Computed values

| formula | space group | theory | result |
|---|---|---|---|
| V3Mn2Al | P4mm | DFT (r2SCAN) | shortest V–Mn distance 2.53 Å; shortest Mn–Al distance 2.63 Å |
| Y2Fe3Ge4 | Cmce | DFT (r2SCAN) | shortest Fe–Ge distance 2.43 Å; shortest Y–Ge distance 2.97 Å |
| orthorhombic ScZr2Cu3 | Cmmm | DFT (r2SCAN) | shortest Zr–Cu distance 2.74 Å; shortest Sc–Cu distance 2.75 Å |
| orthorhombic Ta6Nb5Al | Immm | DFT (r2SCAN) | distance between nearest niobium atoms 2.81 Å; shortest Ta–Nb distance 2.83 Å; shortest Ta–Al distance 2.84 Å |
| monoclinic Cs2CeSnS4 | P2/m | r2SCAN+rVV10 | shortest Ce–S distance 2.71 Å; shortest Sn–S distance 2.88 Å; shortest Cs–S distance 3.43 Å |
| trigonal LiMnGaF6 | P-31c | r2SCAN+U | shortest Ga–F distance 1.89 Å; shortest Li–F distance 1.99 Å; shortest Mn–F distance 2.14 Å |
| monoclinic Rb2In2As3 | C2/m | r2SCAN+rVV10 | distance between nearest arsenic atoms 2.44 Å; shortest In–As distance 2.67 Å; shortest Rb–As distance 3.39 Å |
| cubic Ra2ZrTiO6 | Fm-3m | DFT (r2SCAN) | shortest Ti–O distance 2.01 Å; shortest Zr–O distance 2.13 Å; shortest Ra–O distance 2.93 Å |
| orthorhombic AgIn5Ga2 | Cmcm | DFT (r2SCAN) | distance between nearest gallium atoms 2.72 Å; shortest Ag–Ga distance 2.83 Å; shortest Ag–In distance 2.87 Å; shortest In–Ga distance 2.96 Å |
| Na3Li2IO6 | C2/m | DFT (r2SCAN) | shortest I–O distance 1.89 Å; shortest Li–O distance 2.00 Å; shortest Na–O distance 2.35 Å |
| cubic Eu2Pt2O7 | Fd-3m | DFT (r2SCAN) | shortest Pt–O distance 2.03 Å; shortest Eu–O distance 2.23 Å |
| triclinic CuAu2F8 | P-1 | r2SCAN+U+rVV10 | shortest Cu–F distance 1.87 Å; shortest Au–F distance 1.91 Å |
| Hf3FeCo8 | R3m | DFT (r2SCAN) | distance between nearest cobalt atoms 2.39 Å; shortest Hf–Co distance 2.72 Å; shortest Fe–Co distance 2.76 Å |
| trigonal Li2PaBr6 | P-31c | r2SCAN+rVV10 | shortest Li–Br distance 2.75 Å; shortest Pa–Br distance 2.80 Å |
| tetragonal Ba2Mg | I4/mmm | DFT (r2SCAN) | shortest Ba–Mg distance 3.77 Å |
| Ca2Cu6As5 | I4/mmm | DFT (r2SCAN) | shortest Cu–As distance 2.45 Å; shortest Ca–As distance 3.15 Å |
| hexagonal ScNi3Ga2 | P6/mmm | DFT (r2SCAN) | shortest Ni–Ga distance 2.39 Å; shortest Sc–Ga distance 2.90 Å |
| tetragonal CaZn2MnF8 | I-4 | r2SCAN+U | shortest Zn–F distance 1.93 Å; shortest Mn–F distance 2.22 Å; shortest Ca–F distance 2.29 Å |
| tetragonal Ni4CuAl5 | P4/mmm | DFT (r2SCAN) | shortest Ni–Al distance 2.46 Å; shortest Cu–Al distance 2.56 Å |
| monoclinic Sr3PdIn | C2/m | DFT (r2SCAN) | distance between nearest palladium atoms 2.95 Å; shortest Sr–Pd distance 3.01 Å; distance between nearest indium atoms 3.40 Å |
| GdBiO4 | P21/c | DFT (r2SCAN) | shortest Bi–O distance 2.06 Å; shortest Gd–O distance 2.27 Å |
| hexagonal Hf5Sn3 | P63/mcm | DFT (r2SCAN) | distance between nearest hafnium atoms 2.85 Å; shortest Hf–Sn distance 2.89 Å |
| cubic Ni3PtN | Pm-3m | DFT (r2SCAN) | shortest Ni–N distance 1.89 Å; shortest Ni–Pt distance 2.67 Å |
| trigonal HgGeS | P3m1 | r2SCAN+rVV10 | shortest Ge–S distance 2.40 Å; distance between nearest mercury atoms 3.44 Å |
| BaSrCa2Cu | P4/mmm | DFT (r2SCAN) | shortest Ca–Cu distance 2.95 Å; shortest Sr–Cu distance 3.06 Å; shortest Ba–Sr distance 4.18 Å |
| tetragonal BaMg2RhZn | P4/mmm | DFT (r2SCAN) | shortest Rh–Zn distance 2.51 Å; shortest Mg–Rh distance 2.52 Å; shortest Ba–Mg distance 3.55 Å |
| orthorhombic Zr2Fe2In | Cmmm | DFT (r2SCAN) | distance between nearest iron atoms 2.34 Å; shortest Zr–Fe distance 2.70 Å; shortest Fe–In distance 2.79 Å |
| rhombohedral palladium monotelluride | R3m | DFT (r2SCAN) | shortest Pd–Te distance 2.69 Å |
| TaNbRhIr | I-4m2 | DFT (r2SCAN) | shortest Nb–Rh distance 2.79 Å; shortest Ta–Ir distance 2.79 Å; shortest Ta–Rh distance 2.79 Å |
| monoclinic InGaCl3 | P21/c | r2SCAN+rVV10 | shortest Ga–Cl distance 2.23 Å; shortest In–Cl distance 3.01 Å |
| orthorhombic La4Pd3Ge | Pmm2 | DFT (r2SCAN) | shortest Pd–Ge distance 2.90 Å; distance between nearest palladium atoms 2.96 Å; shortest La–Pd distance 3.10 Å |
| rhombohedral Na3CdF6 | R-3 | DFT (r2SCAN) | shortest Cd–F distance 2.13 Å; shortest Na–F distance 2.25 Å |